First-principles data

MgAg2SiSe4 (I-4) by MACE-MPA-0 (machine-learned potential) → unit-cell volume (16 atoms) 413.9 Å³
half-Heusler GdNiSb by r2SCAN → unit-cell volume (12 atoms) 259.1 Å³
IrCo2NiGe2 (P-4m2) by PBE → unit-cell volume (6 atoms) 81.35 Å³, volume per atom 13.56 Å³
Ba2SiAs4 (I-42d) by r2SCAN → unit-cell volume (28 atoms) 814.0 Å³
NaSmTe2 (R-3m) by PBEsol → unit-cell volume (hexagonal axes) 383.9 Å³, number of formula units Z 3
BaNiPuO6 (C2/c) by r2SCAN+U → unit-cell volume (36 atoms) 556.2 Å³
Pd3Cu (Pmmm) by PBEsol → unit-cell volume 55.42 Å³, number of atoms in the cell 4, volume per atom 13.86 Å³
V3N (P6_322) by PBEsol → unit-cell volume 89.26 Å³, number of atoms in the cell 8, volume per atom 11.16 Å³
Pb7Ti8SiO32 (Fmm2) by HSE06 → unit-cell volume (Z = 4) 2229 Å³
In2NP (Pmc21) by r2SCAN → unit-cell volume 161.5 Å³, number of formula units Z 2
silicon carbide (SiC) (P3m1) by PBEsol → unit-cell volume 103.3 Å³, number of formula units Z 5
Ba2NiTaO6 (R3m) by r2SCAN → unit-cell volume (hexagonal axes) 828.6 Å³, number of formula units Z 6
orthorhombic barium orthosilicate (Pnma) by PBE → unit-cell volume (Z = 4) 459.8 Å³
PdMg (P4/mmm) by PBE → unit-cell volume (2 atoms) 32.27 Å³
Rb8SnGeS8 (F-43m) by MACE-MPA-0 (machine-learned potential) → unit-cell volume 2443 Å³, number of formula units Z 4
ScInO3 (R3c) by MACE-MPA-0+D3(BJ) (machine-learned potential) → unit-cell volume (hexagonal axes, Z = 6) 371.8 Å³, volume per atom 12.39 Å³
Sr2ZrO4 (Pbam) by PBEsol → unit-cell volume (14 atoms) 205.4 Å³
Sn3WTe2S2Se4 (Pm) by rev-vdW-DF2 → unit-cell volume (12 atoms) 311.6 Å³
TlWSbO6 (Ima2) by r2SCAN → unit-cell volume 547.9 Å³, number of formula units Z 4, volume per atom 15.22 Å³
Ba2SnF8 (C2/m) by r2SCAN → unit-cell volume 404.1 Å³, number of atoms in the cell 22
Li2CdSiTe4 (I-4) by r2SCAN → unit-cell volume 498.4 Å³, number of atoms in the cell 16
NaCuBrI (P3m1) by PBEsol → unit-cell volume (Z = 1) 120.3 Å³
Nb6HgSn (Pm-3) by PBE → unit-cell volume (8 atoms) 149.5 Å³
YPtSn2 (P4/nmm) by r2SCAN → unit-cell volume (Z = 2) 187.7 Å³